When SrAl₂B₂O₇ [R32] is calculated with DFT-r2SCAN, the Γ-point frequency of the computational cell's topmost phonon branch is 1290 1/cm.
We ran DFT-HSE06 on Ru3As2P10 [P1] and found that its Γ-point frequency of the computational cell's topmost phonon branch is 531.1 1/cm and its energy of mixing ΔE_mix (reference states: RuP₄ and RuAs₄, both in space group P1̄) is 19.33 meV per atom.
We ran SevenNet-l3i5 (machine-learned potential) on BaSrAu [P2/m] and found that its Γ-point frequency of the computational cell's topmost phonon branch is 109.6 1/cm and its energy of mixing ΔE_mix (reference states: Ba₂Au and Sr₂Au, both in space group P3̄m1) is 5.980 meV per atom.
We ran DFT-r2SCAN on Mg3Zn3SSe2Te3 [Pm] and found that its Γ-point frequency of the computational cell's topmost phonon branch is 316.5 1/cm and its energy of mixing ΔE_mix (reference states: Zn₆SSe₂Te₃ and Mg₆SSe₂Te₃, both in space group Pm) is 15.59 meV per atom.
We ran DFT-r2SCAN on HfGeO₄ [I4̄m2] and found that its Γ-point frequency of the computational cell's topmost phonon branch is 860.0 1/cm.
When Be₄S₃O [P4̄3m] is calculated with DFT-PBEsol, the Γ-point frequency of the computational cell's topmost phonon branch is 702.5 1/cm and the energy of mixing ΔE_mix (reference states: BeS and BeO, both in space group F4̄3m) is 175.8 meV per atom.
We ran DFT-PBEsol on TeSe3O12 [P2] and found that its Γ-point frequency of the computational cell's topmost phonon branch is 732.6 1/cm, its energy of mixing ΔE_mix (reference states: TeO₃ and SeO₃, both in space group Pnna) is 8.471 meV per atom and its directionally averaged hole effective mass (harmonic mean) is 2.158 m0.
We ran HISS on CaNbNO₂ [I4cm] (on the lattice of SrNbNO2) and found that its Γ-point frequency of the computational cell's topmost phonon branch is 990.1 1/cm.